Compound; Symmetry; System; Theory; Remark; Result
monoclinic ZrO2; P21/c; Cl on O's site next to Ta on Zr's site; r2SCAN; the host may rearrange around Cl_O(+3); binding energy Eb (energy cost of separating the pair) for Cl_O••• + Ta_Zr• ⇌ (Cl_O-Ta_Zr)•••• -0.54 eV
Zr₄PTe₅; C2/m; -; r2SCAN+rVV10; -; "plasma frequency ωp 2.23 eV; root-mean-square Fermi velocity 4.05 ×10⁵ m/s; interconnect figure of merit ρλ 42.2 ×10⁻¹⁶ Ω m²; minimum plasma energy ħω_p 1.04 eV; ħω_p (max) 3.25 eV; resistivity × MFP along the best axis 20.0 ×10⁻¹⁶ Ω m²"
CsRb₂TlCl₄; P2/m; -; r2SCAN+rVV10 shifted to the HSE06 gap; -; "refractive index extrapolated to infinite wavelength 1.68; optical dielectric constant 2.82; index of refraction n for 589 nm light 1.71; birefringence in the long-wavelength limit 0.006; birefringence at a wavelength of 589 nm 0.007; V-number 32"
RuNiSi; Pnma; -; v2-sregTM; -; electronic DOS in a window of about ±0.4 eV centered on the Fermi energy 0.806 states/eV per atom